Q: What does r²SCAN give for monoclinic FeIr5 (P2/m, #10)?
A: The field gradient Vzz (Fe) is -1.93 ×10²¹ V/m².

Task: estimate the r²SCAN result for hexagonal Sc3Zr3NiTe2 (P-62m, #189).
Answer: mean Bader basin volume (Sc) 13.3 Å³, mean Bader basin volume (Zr) 20.8 Å³, mean Bader basin volume (Ni) 24.1 Å³ and mean Bader basin volume (Te) 34.1 Å³

Task: estimate the r2SCAN+rVV10 result for monoclinic KAgCd2Cl6 (C2/c, #15).
Answer: field gradient Vzz (K) -1.51 ×10²¹ V/m², field gradient's asymmetry (K) 0.20, quadrupole coupling size (K) 2.21 MHz, highest NQR line (K) 1.11 MHz, field gradient Vzz (Ag) -10.8 ×10²¹ V/m² and field gradient's asymmetry (Ag) 0.24

Q: What does r²SCAN give for ZrPt3 (P63/mmc)?
A: The bulk modulus is 241 GPa.